[r²SCAN] orthorhombic Sr2PtCuAl4 (space group Amm2): unit-cell volume = 351.4 Å³, number of atoms in the cell = 16